{"formula": "ScMnSn", "sg": "Pnma", "xc": "HSE06", "calculated E_g [eV]": 0.0}
{"formula": "Ce3Y2ThN6", "sg": "C2/m", "xc": "HSE06", "calculated E_g [eV]": 0.0}
{"formula": "Ba4SrPu3O12", "sg": "C2/m", "xc": "r²SCAN+U", "calculated E_g [eV]": 1.1}
{"formula": "Y3MgNi14", "sg": "R3m", "xc": "r2SCAN", "calculated E_g [eV]": 0.0}